{"formula": "Mg3Hf4Co4Cu3Sb7", "sg": "R3", "xc": "r2SCAN", "net moment [μB/atom]": 0.0}
{"formula": "ordered Sr₂Ga₀.₅Al₀.₅", "sg": "P4/mmm", "xc": "r2SCAN", "net moment [μB/atom]": 0.0}
{"formula": "BaTaReO7", "sg": "R-3", "xc": "r2SCAN", "net moment [μB/atom]": 0.0}
{"formula": "Cu₆SnO₈", "sg": "Fm-3m", "xc": "r2SCAN", "net moment [μB/atom]": 0.0}
{"formula": "Ni3(BO3)2", "sg": "Pnnm", "xc": "r2SCAN+D4", "remark": "in its own antiferromagnetic order", "net moment [μB/atom]": 0.0}
{"formula": "Mg7MnO8", "sg": "P4/mmm", "case": "+0.5% uniaxial strain along [110]", "xc": "HSE06", "net moment [μB/atom]": 0.3}
{"formula": "Y₁₀Rh₃Pd₂₇", "sg": "I4/m", "xc": "r2SCAN", "remark": "the magnetic order is undecided", "net moment [μB/atom]": 0.1}
{"formula": "hexagonal Mn₅Si₃", "sg": "P6₃/mcm", "xc": "BLYP", "net moment [μB/atom]": 1.5}
{"formula": "Hf2ReB2", "sg": "P4/mbm", "xc": "r2SCAN", "net moment [μB/atom]": 0.0}
{"formula": "K₄Pt", "sg": "R-3m", "xc": "r2SCAN+rVV10", "net moment [μB/atom]": 0.0}
{"formula": "CoMnBO₅", "sg": "P2₁/c", "xc": "r2SCAN", "net moment [μB/atom]": 0.0}
{"formula": "Tl₅MnBr₈", "sg": "C2", "xc": "r2SCAN+U+rVV10", "net moment [μB/atom]": 0.0}
{"formula": "FePtPdNi5", "sg": "P4/mmm", "xc": "TM", "net moment [μB/atom]": 0.8}
{"formula": "V2FeSi", "sg": "Ama2", "xc": "r2SCAN", "net moment [μB/atom]": 0.0}
{"formula": "Li3SbS4", "sg": "Pmn21", "xc": "HSE06", "net moment [μB/atom]": 0.0}
{"formula": "LaAs₂", "sg": "P2₁/c", "xc": "r2SCAN", "net moment [μB/atom]": 0.0}